Formula, Symmetry, Theory, Computed onset energy in excess of the band gap Eg [eV], Direct absorption onset at α = 10 μm⁻¹ [eV], Direct optical absorption coefficient α at λ = 589 nm [per μm], η_max of an ideal 0.5 μm thick solar cell (direct transitions only) [%]
triclinic As2O8Pd3, P-1, r²SCAN shifted to the HSE06 gap, 0.06, 3.36, 0.00, 10.3
tetragonal In2PoSe2, I4_1md, r²SCAN+rVV10 shifted to the HSE06 gap, 0.04, 2.66, 2.7, 24.4
monoclinic P7Sr, P2_1/c, r²SCAN shifted to the HSE06 gap, 0.35, 2.47, 2.1, 17.8
chalcopyrite As2SnZn, -, r²SCAN+rVV10 shifted to the HSE06 gap, 0.06, 2.02, 12, 23.4
Rb2CeY2S6, C2/m, r²SCAN+rVV10 shifted to the HSE06 gap, 0.17, 2.89, 0.00, 8.1
monoclinic AgAsO5Sn, C2/c, r²SCAN shifted to the HSE06 gap, 0.85, 5.08, 0.00, 4.9
tetragonal CaCuF6Rh, P4_2nm, r²SCAN shifted to the HSE06 gap, 0.04, 1.84, 57, 26.6
triclinic F9O3V4, P1, r²SCAN+U shifted to the HSE06 gap, 0.52, 2.97, 0.00, 9.7